DFT-r2SCAN predicts that V₂CrMn in #216 has a mean spins with what they induce (Cr) of 2.35 μB and a mean spins with what they induce (Mn) of 2.62 μB.
DFT-r2SCAN predicts that Sr2TiIrO6 in Fm-3m has a mean spins with what they induce (Ir) of 0.97 μB.
r2SCAN+U gives ZnCr₂VO₆ in #1 a mean spins with what they induce (V) of 1 μB.
DFT-r2SCAN predicts that Bi₂ZnRhO₆ in #146 has a mean spins with what they induce (Rh) of 0.96 μB.
DFT-r2SCAN gives Ba₂PdInO₆ in #225 a mean spins with what they induce (Pd) of 1 μB.
r2SCAN+rVV10 predicts that C₃₂H₃₀Mn₂N₂O₁₀ in #2 has a mean spins with what they induce (Mn) of 5 μB.
DFT-r2SCAN predicts that RaPtAsO₆ in #149 has a mean spins with what they induce (Pt) of 1 μB.
r2SCAN+U predicts that FrK₂CrO₄ in #121 has a mean spins with what they induce (Cr) of 1 μB.
DFT-r2SCAN gives Sr₂MnHfS₅ in #36 a mean spins with what they induce (Mn) of 4.91 μB.
DFT-r2SCAN predicts that K₃LiRhO₄ in #15 has a mean spins with what they induce (Rh) of 3 μB.
DFT-r2SCAN gives YCo₂RhB₂ in #65 a mean spins with what they induce (Co) of 0.47 μB.
r2SCAN+U+rVV10 predicts that Fr2KMoCl6 in Fm-3m has a mean spins with what they induce (Mo) of 3 μB.
r2SCAN+rVV10 gives K₂Cr₂GeSe₆ in #12 a mean spins with what they induce (Cr) of 3 μB.
r2SCAN+U predicts that CaCr(PO₄)₂ in #12 has a mean spins with what they induce (Cr) of 2 μB.
DFT-r2SCAN predicts that Ag₃PdBr₈ in #166 has a mean spins with what they induce (Ag) of 0.22 μB.